{"compound": "Nb1 Sb4 V1", "space_group": "#8", "method": "DFT-r2SCAN", "remark": "With all its spins parallel, the crystal lies 1.0 meV per spin above this order in r2SCAN, which is far less than in the model. So its spins don't follow the model, and none of these values can be relied on", "average V spin magnetic moment within the atomic sphere [μ_B]": 0.62}